According to PET-OMat-S (machine-learned potential), cubic InRh7 [Fm-3m] has a unit cell volume of 470.4 Å³ and a number of atoms in the cell of 32.
At the DFT (r2SCAN) level, Ga3BNAs3 [Pmm2] shows a unit cell volume of 137.5 Å³ and a number of atoms in the cell of 8.
At the PET-OMat-S (machine-learned potential) level, orthorhombic SnZnCu2Se4 [Aem2] shows a unit cell volume (Z = 4) of 771.6 Å³.
According to r2SCAN-L, tetragonal SnSr2BaO [P4/mmm] has a cell volume V of 145.4 Å³ and a number of atoms in the cell of 5.
At the r2SCAN+rVV10 level, TiNiSb [P63mc] shows a volume of the unit cell (Z = 2) of 98.60 Å³ and a volume per atom of 16.43 Å³.
According to revTPSS, monoclinic Cu3BaSi2 [C2/m] has a unit cell volume (Z = 4) of 415.2 Å³.
At the DFT (LDA) level, orthorhombic SnNiCu2 [Cmcm] shows a unit cell volume of 207.3 Å³, a number of atoms in the cell of 16 and a volume per atom of 12.95 Å³.
At the MACE-MPA-0 (machine-learned potential) level, Hg6S3Se2Te [P3m1] shows a volume of the unit cell (12 atoms) of 360.6 Å³ and a volume per atom of 30.05 Å³.
According to r2SCAN+rVV10, AcMgI5 [P2/m] has a unit cell volume (28 atoms) of 1186 Å³ and a volume per atom of 42.34 Å³.
At the GFN1-xTB (tight binding) level, rhombohedral AlGaP2 [R3m] shows a volume of the unit cell (hexagonal axes) of 262.9 Å³ and a number of formula units Z of 3.
At the DFT (r2SCAN) level, tetragonal Ru4BaP3 [P4/mmm] shows a unit cell volume of 140.6 Å³ and a number of atoms in the cell of 8.
At the SCAN level, orthorhombic Sn3HgCs2S8 [P2_12_12_1] shows a volume of the conventional unit cell of 1765 Å³, a number of formula units Z of 4 and a volume per atom of 31.51 Å³.
According to SOGGA11, tetragonal Co2B [I4/mcm] has a cell volume V (12 atoms) of 108.6 Å³.
At the MACE-MPA-0 (machine-learned potential) level, NbW6 [C2/m] shows a unit cell volume of 228.3 Å³, a number of formula units Z of 2 and a volume per atom of 16.31 Å³.
According to DFT (LDA), monoclinic InBN2 [Cm] has a volume of the unit cell of 177.8 Å³ and a number of formula units Z of 4.
According to DFT (r2SCAN), trigonal W12Nb2Ti2La8O51 [P-3] has a unit-cell volume (Z = 1) of 993.8 Å³.
At the DFT (PBEsol) level, hexagonal VNb3O6 [P6_322] shows a volume of the conventional unit cell (20 atoms) of 227.0 Å³ and a volume per atom of 11.35 Å³.
At the DFT (r2SCAN) level, monoclinic Cu5Ba7 [C2/m] shows a volume of the unit cell of 950.9 Å³ and a number of atoms in the cell of 24.
According to DFT (PBEsol), K3Ag3P2 [R-3m] has a cell volume (hexagonal axes) of 615.3 Å³, a number of atoms in the cell of 24 and a volume per atom of 25.64 Å³.
According to DFT (PBEsol), orthorhombic CsGe [Cmcm] has a unit-cell volume of 305.0 Å³ and a number of atoms in the cell of 8.
At the DFT (PBEsol) level, Heusler GaMnCo2 shows a unit cell volume of 178.7 Å³ and a number of atoms in the cell of 16.
At the PET-OMAD-S (machine-learned potential) level, tetragonal CuCa2O2Cl2 [I4/mmm] shows a conventional cell volume of 218.6 Å³ and a number of formula units Z of 2.
According to DFT (r2SCAN), tetragonal Ga3Zr [I4/mmm] has a volume of the conventional unit cell (8 atoms) of 137.2 Å³.
At the DFT (LDA) level, Cu2CaGeSe4 [I-42m] shows a unit cell volume (16 atoms) of 368.5 Å³.
At the HSE03 level, tetragonal Ni2PtY3 [P4/mmm] shows a conventional cell volume (6 atoms) of 119.7 Å³.
According to r2SCAN+rVV10, rhombohedral YNa3Cl6 [R-3] has a volume of the conventional unit cell (hexagonal axes, 60 atoms) of 1584 Å³.
At the r2SCAN+rVV10 level, NaCl-type TbN shows a conventional cell volume of 118.5 Å³, a number of atoms in the cell of 8 and a volume per atom of 14.81 Å³.
According to DFT (r2SCAN), YSiTe3 [P21/c] has a unit-cell volume of 618.4 Å³, a number of atoms in the cell of 20 and a volume per atom of 30.92 Å³.
At the hybrid DFT (HSE06) level, monoclinic In2Lu4O9 [C2/m] shows a cell volume V of 390.3 Å³ and a number of formula units Z of 2.
At the DFT (r2SCAN) level, cubic BiNiZr [F-43m] shows a conventional cell volume of 243.0 Å³ and a number of formula units Z of 4.
According to DFT (LDA), Ba2Sr2MoRuO8 [Amm2] has a unit cell volume of 392.1 Å³, a number of atoms in the cell of 28 and a volume per atom of 14.00 Å³.
According to rSCAN, rock-salt PbTe has a unit-cell volume (Z = 4) of 278.7 Å³.